barium manganite (R3m, rhombohedral) was studied in PBE+U, where its cell volume (hexagonal axes, 45 atoms) equals 605.7 Å³. B2 ruthenium aluminide (Pm-3m, cubic) was studied in DFT (PBEsol), where its cell volume (Z = 1) equals 26.36 Å³ and its volume per atom equals 13.18 Å³. Within DFT (r2SCAN), La4 O22 Si4 Ti5 (C2/m, monoclinic) is found to have a cell volume of 847.7 Å³ and a number of atoms in the cell of 70. sodium indate (R-3m, rhombohedral) was studied in PBE+D4, where its cell volume (hexagonal axes) equals 189.1 Å³ and its number of atoms in the cell equals 12. Within r2SCAN+U, O4 V1 Zr1 (I41/a, tetragonal) is found to have a cell volume of 256.1 Å³, a number of atoms in the cell of 24 and a volume per atom of 10.67 Å³. copper (Fm-3m, cubic) was studied in RPBE, where its cell volume equals 49.75 Å³ and its number of atoms in the cell equals 4. As1 Ge1 Te2 Zr2 (P-4m2, tetragonal) was studied in r2SCAN+D3(BJ), where its cell volume equals 130.5 Å³, its number of formula units Z equals 1 and its volume per atom equals 21.74 Å³. Within DFT (PBEsol), Se4 Ti3 (C2/m, monoclinic) is found to have a cell volume of 262.0 Å³ and a number of atoms in the cell of 14. Within SevenNet-0 (machine-learned potential), Mo1 N3 W2 (Imm2, orthorhombic) is found to have a cell volume of 249.3 Å³, a number of formula units Z of 4 and a volume per atom of 10.39 Å³. Within DFT (r2SCAN), Cd1 Pb4 S3 Se2 (I4/mmm, tetragonal) is found to have a cell volume (20 atoms) of 539.3 Å³. Ba6Au2Al (Immm) was studied in DFT (r2SCAN), where its cell volume (Z = 4) equals 1513 Å³. Within PBE+U, Cs2 F12 Fe3 Li1 (C2/m, monoclinic) is found to have a cell volume of 584.6 Å³ and a number of atoms in the cell of 36. Within PET-MAD-S 1.6 (machine-learned potential), Ag1 In1 S1 Te1 (I212121, orthorhombic) is found to have a cell volume of 461.0 Å³ and a number of atoms in the cell of 16. Within r2SCAN+SOC, Cd1 Hg1 Se4 Zn2 (I-4, tetragonal) is found to have a cell volume (16 atoms) of 410.2 Å³. S3 Se1 Zr2 (P3m1, trigonal) was studied in rev-vdW-DF2, where its cell volume equals 138.4 Å³ and its number of formula units Z equals 1. Within hybrid DFT (HSE06), Au1 Pd2 (I4/mmm, tetragonal) is found to have a cell volume of 94.88 Å³ and a number of atoms in the cell of 6.